Formula	Symmetry	Case	Theory	Remark	Result
anorthite (CAS2)	No. 2	holes	r2SCAN + spin-orbit coupling	The holes are so heavy that they may hop rather than move in bands, which the calculation assumes	maximum PF/τ at 300 K 4.5 ×10¹⁰ W/(m K² s); maximum PF/τ at 600 K 6.0 ×10¹⁰ W/(m K² s); maximum PF/τ at 900 K 6.0 ×10¹⁰ W/(m K² s)
LaBiOSe2	No. 129	CB electrons	HSE06 + spin-orbit coupling	-	maximum PF/τ at 300 K 14 ×10¹⁰ W/(m K² s); maximum PF/τ at 600 K 26 ×10¹⁰ W/(m K² s); maximum PF/τ at 900 K 37 ×10¹⁰ W/(m K² s)
Sr4SbAsO	No. 107	CB electrons	r2SCAN + spin-orbit coupling	-	maximum PF/τ at 300 K 2.7 ×10¹⁰ W/(m K² s); maximum PF/τ at 600 K 7.2 ×10¹⁰ W/(m K² s)
KNbS2	P63/mmc	holes	HSE06 + spin-orbit coupling	-	maximum PF/τ at 600 K 19 ×10¹⁰ W/(m K² s); maximum PF/τ at 900 K 35 ×10¹⁰ W/(m K² s)